DFT results

compound  symmetry  theory  average interband ε₂ between 800 and 2500 nm
Ag₆Au₅Pt  C2/m, No. 12  r2SCAN  21